Calculated properties

MgAl3SiP5 (P21) by DFT-r2SCAN -> cell volume (Z = 4) 828.0 Å³
hexagonal Al5C3N (P63mc, hexagonal) by PET-MAD-S 1.6 (machine-learned potential) -> cell volume 203.7 Å³, number of atoms in the cell 18